Task: estimate the HSE06+D3 result for rhombohedral GaSbI$_6$ in R$\bar{3}$, rhombohedral.
Answer: total spin moment 0.00 μB per formula unit

Q: What does r²SCAN give for tetragonal KMn$_4$As$_3$ in P4/mmm, tetragonal?
A: The total magnetic moment per formula unit is 0.00 μB.

Q: What does PBEsol give for tetragonal Tl$_2$Cu$_3$InTe$_4$ in P4$_2$/mcm, tetragonal?
A: The magnetic moment per formula unit is 0.00 μB.

Task: estimate the r²SCAN result for monoclinic SrGeN$_2$ in P2$_1$/c, monoclinic.
Answer: total magnetic moment 0.00 μB per formula unit

Task: estimate the rev-vdW-DF2 result for tetragonal CdClF in P4/nmm, tetragonal.
Answer: total magnetic moment 0.00 μB per formula unit

Task: estimate the PBEsol result for CoFeGe₄ in #65.
Answer: total spin moment 0.33 μB per formula unit

Q: What does PBE+U give for hexagonal CsRb$_2$V$_2$F$_9$ in P6$_3$/mmc, hexagonal (remark: another spin order may be lower)?
A: The total magnetic moment is 4.00 μB/formula unit.

Q: What does r²SCAN give for hexagonal TaV$_2$C$_3$ in P$\bar{6}$m2, hexagonal (remark: another spin order may be lower)?
A: The total magnetic moment per formula unit is 2.29 μB.

Q: What does r²SCAN give for NaGe2 in I41/amd?
A: The total magnetic moment per formula unit is 0.00 μB.

Q: What does r2SCAN+rVV10 give for trigonal Re$_2$MoSe$_2$Te$_4$ in P3m1, trigonal (remark: another spin order may be lower)?
A: The net moment per formula unit is 1.73 μB.

Q: What does HSE06 give for triclinic In(SeO$_3$)(OH) in P$\bar{1}$, triclinic?
A: The net magnetic moment is 0.00 μB per formula unit.

Task: estimate the r2SCAN+U result for orthorhombic Ba$_2$Co$_2$O$_5$ in Pmma, orthorhombic.
Answer: total spin moment 0.00 μB/formula unit

Task: estimate the r²SCAN result for monoclinic Ti$_8$O$_{15}$ in C2/m, monoclinic (remark: the magnetic order is undecided).
Answer: net magnetic moment 0.56 μB per formula unit

Task: estimate the r²SCAN result for tetragonal Si$_7$S$_4$ in I$\bar{4}$2m, tetragonal.
Answer: magnetic moment 0.00 μB per formula unit

Task: estimate the r²SCAN result for triclinic CuNiF$_5$ in P$\bar{1}$, triclinic.
Answer: total spin moment 2.00 μB per formula unit

Task: estimate the r²SCAN result for orthorhombic BeB$_2$C$_2$ in Pmc2$_1$, orthorhombic.
Answer: net moment 0.00 μB/formula unit

Q: What does r²SCAN give for rhombohedral GaSi$_2$ in R$\bar{3}$m, rhombohedral?
A: The magnetic moment is 0.00 μB/formula unit.

Q: What does r2SCAN+rVV10 give for V3Se4 in C2/m?
A: The magnetic moment is 0.00 μB per formula unit.

Task: estimate the r²SCAN result for monoclinic Ac$_2$UPuN$_4$ in P2/m, monoclinic.
Answer: total spin moment per formula unit 0.00 μB

Q: What does r²SCAN give for orthorhombic Sc$_2$InAl in Cmmm, orthorhombic?
A: The total magnetic moment per formula unit is 0.00 μB.

Task: estimate the PW91 result for trigonal AgCo$_2$ in P$\bar{3}$m1, trigonal (remark: another spin order may be lower).
Answer: magnetic moment 3.35 μB per formula unit

Task: estimate the optPBE-vdW result for tetragonal CoAu$_4$Ni$_2$Cu in P4mm, tetragonal (remark: another spin order may be lower).
Answer: magnetic moment per formula unit 2.16 μB

Q: What does r²SCAN give for AlIn₂Tl₃Cl₁₈ in #18?
A: The net moment is 0.00 μB/formula unit.

Q: What does PBEsol give for perovskite NdScO$_3$ (remark: other calculations of this phase find no net moment)?
A: The net magnetic moment per formula unit is 3.0 μB.